[SCAN] LiHfPd2 in Fm-3m, #225: unit cell volume = 249.0 Å³, number of formula units Z = 4